Task: estimate the r2SCAN+U result for Br6I2Rb3U (C2/m, No. 12).
Answer: computed minimum direct band gap 0.78 eV and computed fundamental gap including spin–orbit effects 0.50 eV

Q: What does HSE give for hyperkagome Ir3Na4O8?
A: The computed minimum direct band gap is 1.20 eV.

Q: What does r2SCAN+U give for Cu2GeO4 (P4/nmm, No. 129)?
A: The computed minimum direct band gap is 2.11 eV.

Q: What does HSE give for CaFeO5Ta (C2/c, No. 15)?
A: The computed minimum direct band gap is 4.31 eV and the computed fundamental gap including spin–orbit effects is 4.27 eV.

Q: What does QSGW with the vertex give for B1 strontium selenide (on the r2SCAN+rVV10 structure)?
A: The computed minimum direct band gap is 4.79 eV.
As measured, SrSe (Fm-3m) has a smallest direct gap of 4.47 eV (NaCl type, single crystal, 2 K, direct gap at X point).

Q: What does HSE give for La3NOSe2 (C2/m, No. 12)?
A: The computed minimum direct band gap is 2.81 eV and the computed fundamental gap including spin–orbit effects is 2.68 eV.

Q: What does HSE give for Cs3Cu2Cl5 (Pnma)?
A: The computed minimum direct band gap is 4.24 eV and the computed fundamental gap including spin–orbit effects is 4.22 eV.

Task: estimate the mTASK result for spinel cadmium indate (on the r2SCAN structure).
Answer: computed minimum direct band gap 2.82 eV